DFT results

epsilon-TiO; phonons alone in PBEsol, at 300 K; electron λ_mfp(300 K): 21.4 nm